Task: estimate the PET-OMat-S (machine-learned potential) result for BiBrCl$_{5}$Cs$_{2}$In (space group I4mm, tetragonal).
Answer: volume of the unit cell (Z = 2) 787.4 Å³

Task: estimate the HISS result for AsLa$_{6}$P$_{2}$Sb$_{3}$ (space group C2/m, monoclinic).
Answer: volume of the unit cell (24 atoms) 756.1 Å³

Task: estimate the MACE-MPA-0 (machine-learned potential) result for simple cubic bismuth (space group Pm-3m, cubic).
Answer: volume of the unit cell 35.11 Å³ and number of atoms in the cell 1

Task: estimate the r2SCAN+U result for BaLa$_{2}$Mn$_{3}$O$_{9}$ (space group P-3c1, trigonal).
Answer: volume of the unit cell (30 atoms) 360.0 Å³ and volume per atom 12.00 Å³

Task: estimate the r2SCAN+rVV10 result for Br$_{6}$RaU (space group Cc, monoclinic).
Answer: volume of the unit cell (32 atoms) 1241 Å³ and volume per atom 38.79 Å³

Q: What does GFN1-xTB (tight binding) give for AlGa2BP4 (space group P-42m)?
A: The volume of the unit cell is 155.8 Å³ and the number of atoms in the cell is 8.

Task: estimate the PBEsol result for CuRhTi$_{6}$ (space group I4/mmm, tetragonal).
Answer: volume of the unit cell 244.3 Å³ and number of atoms in the cell 16

Task: estimate the r2SCAN result for N$_{4}$ThTi$_{2}$ (space group Pbcm, orthorhombic).
Answer: volume of the unit cell (Z = 4) 333.8 Å³

Task: estimate the HSE06 result for Si2ClF5 (space group I4mm).
Answer: volume of the unit cell (16 atoms) 354.6 Å³

Task: estimate the r2SCAN+rVV10 result for MoS$_{2}$Te$_{2}$W (space group P-6m2, hexagonal).
Answer: volume of the unit cell (6 atoms) 129.5 Å³

Q: What does r2SCAN give for BeTi (space group Pm-3m, cubic)?
A: The volume of the unit cell is 25.10 Å³ and the number of formula units Z is 1.

Task: estimate the r2SCAN+U result for Cl$_{6}$Cs$_{2}$MnPb (space group Fm-3m, cubic).
Answer: volume of the unit cell (Z = 4) 1250 Å³